| compound | space group | system | theory | remark | E_surf [J/m²] |
|---|---|---|---|---|---|
| (101)-oriented PdNb surface | P4/mmm, no. 123 | film 9.2 angstroms in thickness | DFT-PBEsol | - | 2.25 |
| (001)-oriented PbFCl-type ZrOS surface | - | - | DFT-r2SCAN | - | 0.47 |
| SnSeS | P3m1 | (0001) surface | r2SCAN+rVV10 | - | 0.15 |
| LiTiSi2O6 | C2/c | (110) surface, 12.6 Å film | DFT-HSE06 | - | 0.74 |
| (001)-oriented NiNb4Ge surface | P4/mcc, no. 124 | without spin polarization | DFT-r2SCAN | - | 2.52 |
| Ti3Cu3O | Fd-3m | (100) surface, ending in half a plane of Cu2O2 over 2 Cu | DFT-r2SCAN | - | 2.07 |
| (102)-oriented Ir2ThSi2 surface | P4/nmm, no. 129 | - | DFT-r2SCAN | - | 1.94 |
| (11-24)-oriented AlZnGd surface | P63/mmc, no. 194 | - | DFT-r2SCAN | - | 1.26 |
| (130)-oriented RuCo4La surface | Cmmm, no. 65 | - | DFT-PBEsol | - | 1.94 |
| (10-11)-oriented Sn4Pd6Sr surface | P-6m2, no. 187 | - | r2SCAN+rVV10 | - | 1.21 |
| (010)-oriented PtIr5 surface | Cmmm, no. 65 | film 5.8 angstroms in thickness | vdW-DF-cx | doubtful: it includes the strain energy of another functional's geometry | 4.01 |
| (101)-oriented oP10-CrB4 surface | - | without spin polarization | DFT-r2SCAN | - | 2.45 |
| (331)-oriented RhAgCs2Cl6 surface | Fm-3m, no. 225 | - | DFT-r2SCAN | may be polar | 0.29 |
| (02-21)-oriented IrKF6 surface | R-3, no. 148 | terminated by F over a half layer of K and F | DFT-r2SCAN | - | 0.18 |
| Ag3PS4 | Pmn21 | (010) surface, ending in 2 S over 2 Ag | DFT-r2SCAN | - | 0.18 |
| (21-31)-oriented Co4FeTh surface | P-6m2, no. 187 | - | DFT-r2SCAN | - | 1.97 |
| GeI2Cl2 | C2/c | (111) surface | r2SCAN+rVV10 | - | 0.09 |
| ScPd7Ge2 | I4/mmm | (100) surface, 6.0 Å film | DFT-r2SCAN | - | 1.50 |
| (11-24)-oriented Ba3BO3As surface | P63/mmc, no. 194 | - | r2SCAN+rVV10 | - | 0.83 |
| (100)-oriented Pd2Sc2Ca surface | P4/mbm, no. 127 | film 7.8 angstroms in thickness | PET-MAD-S 1.6 (machine-learned potential) | - | 1.17 |
| (100)-oriented TiPtS4 surface | P2/m, no. 10 | - | r2SCAN+rVV10 | - | 0.06 |
| FeGa | P4/mmm | (100) surface | DFT-r2SCAN | - | 1.45 |
| (20-1)-oriented VNb2C3 surface | C2/m, no. 12 | - | DFT-r2SCAN | - | 1.43 |
| SrGeO3 | P21/c | (100) surface, ending in O over Sr | DFT-r2SCAN | - | 0.58 |
| (010)-oriented Al2InSb3 surface | Cc, no. 9 | film 20.0 angstroms in thickness | DFT (LDA) | doubtful: it includes the strain energy of another functional's geometry | 0.62 |
| (110)-oriented FeNbSb surface | F-43m, no. 216 | without spin polarization | r2SCAN+rVV10 | - | 2.40 |
| (10-11)-oriented Li3WO5H surface | P63mc, no. 186 | - | DFT-r2SCAN | - | 0.40 |
| (10-1)-oriented HfLi2Te3 surface | C2/m, no. 12 | - | r2SCAN+rVV10 | - | 0.44 |
| Dy4GaS2 | Cmcm | (023) surface | DFT-r2SCAN | - | 1.04 |
| (130)-oriented Al3Ba3Si2 surface | Cmcm, no. 63 | - | DFT-r2SCAN | - | 0.64 |
| TiNiSb | P63mc | (11-20) surface, no spin | r2SCAN+rVV10 | - | 1.59 |
| Sr2Cu6P5 | I4/mmm | (116) surface | DFT-r2SCAN | - | 0.78 |